{"compound": "XeF4", "space_group": "I4/m", "system": "at 2 GPa", "method": "rVV10", "lowest optical phonon at the zone centre (negative if imaginary) [cm⁻¹]": 166.8}